## Au<sub>2</sub>Hf in I4/mmm
SCAN results
total magnetic moment: 0.00 μB per formula unit

## Hf<sub>3</sub>Ge<sub>2</sub>As<sub>4</sub> in Pnma
r²SCAN+rVV10 results
total magnetic moment: 0.00 μB per formula unit

## AuHoS<sub>2</sub> in R-3m
r²SCAN+rVV10 results
remark: 4f moments left out
total magnetic moment: 0.00 μB per formula unit

## Zn<sub>2</sub>Hg<sub>3</sub>Te<sub>5</sub> in Imm2
r²SCAN+rVV10 results
total magnetic moment: 0.00 μB per formula unit

## NbLi<sub>2</sub>NaO<sub>4</sub> in Pmn2<sub>1</sub>
r²SCAN results
total magnetic moment: 0.00 μB per formula unit

## Be<sub>3</sub>NiMgLi in R3m
r²SCAN results
total magnetic moment: 0.00 μB per formula unit

## Mg3ZnV2O8 in R-3m
r²SCAN results
remark: another spin order may be lower
total magnetic moment: 2.00 μB per formula unit

## Cd<sub>2</sub>SrBr<sub>6</sub> in Pbcn
rev-vdW-DF2 results
total magnetic moment: 0.00 μB per formula unit

## Gd2MoO5 in C2/m
r²SCAN results
remark: the magnetic order is undecided
total magnetic moment: 6.52 μB per formula unit

## AgPt<sub>2</sub>Pd<sub>2</sub>Eu in Imm2
MS-B86bl results
remark: another spin order may be lower
total magnetic moment: 6.70 μB per formula unit

## TlCr3TaO9 in P-6c2
r²SCAN results
remark: another spin order may be lower
total magnetic moment: 5.99 μB per formula unit

## MoAsTe in P6<sub>3</sub>/mmc
r²SCAN+rVV10 results
total magnetic moment: 0.00 μB per formula unit

## Pt<sub>6</sub>RhCo<sub>3</sub>La<sub>2</sub> in C2/m
HSE06 results
remark: not the ground state; doubtful: the cell isn't fully relaxed
total magnetic moment: 7.99 μB per formula unit

## Sn<sub>2</sub>AsP in R3m
HSE06 results
total magnetic moment: 0.00 μB per formula unit

## HfO2 in Pmn21
HSE06 results
total magnetic moment: 0.00 μB per formula unit

## CoFeTi<sub>2</sub>Sb<sub>2</sub> in I-42d
PBE results
total magnetic moment: 0.94 μB per formula unit

## Co<sub>2</sub>Ir<sub>3</sub>Ru<sub>2</sub> in C2/m
PBEsol results
remark: another spin order may be lower
total magnetic moment: 2.05 μB per formula unit

## NbTaN<sub>3</sub> in R-3
r²SCAN results
total magnetic moment: 0.00 μB per formula unit

## TaO<sub>4</sub>Cl in P2<sub>1</sub>/m
r²SCAN+rVV10 results
total magnetic moment: 0.00 μB per formula unit

## CuNiCo in P3m1
WC results
remark: other calculations of this phase find no net moment
total magnetic moment: 2.16 μB per formula unit

## silver tetrathiotungstate in I-42m
r²SCAN+rVV10 results
total magnetic moment: 0.00 μB per formula unit

## Y3BiO6 in I41/acd
r²SCAN+rVV10 results
total magnetic moment: 0.00 μB per formula unit

## MgK<sub>2</sub>Cl<sub>4</sub> in I4/mmm
r²SCAN results
total magnetic moment: 0.00 μB per formula unit

## SnTa<sub>2</sub> in Pnma
r²SCAN results
total magnetic moment: 0.00 μB per formula unit

## WLi<sub>2</sub>S<sub>4</sub> in I-4
LDA results
total magnetic moment: 0.00 μB per formula unit

## TiInMn<sub>2</sub>Te<sub>5</sub> in Cmcm
r²SCAN+rVV10 results
total magnetic moment: 10.05 μB per formula unit

## TcZrO<sub>4</sub> in P2/c
r²SCAN results
total magnetic moment: 0.00 μB per formula unit

## Al<sub>6</sub>Fe<sub>6</sub>Sc in Immm
r²SCAN results
total magnetic moment: 11.63 μB per formula unit

## SrCo2O3 in Cmmm
r²SCAN+SOC results
remark: doubtful; another spin order may be lower
total magnetic moment: 2.82 μB per formula unit

## OsCr<sub>3</sub>O<sub>6</sub>F<sub>2</sub> in Immm
r²SCAN+rVV10 results
total magnetic moment: 6.0 μB per formula unit

## half-Heusler titanium cobalt antimonide in F-43m
PBEsol results
total magnetic moment: 0.00 μB per formula unit

## MnSrB<sub>2</sub>O<sub>5</sub> in Pbca
r²SCAN+U results
total magnetic moment: 0.00 μB per formula unit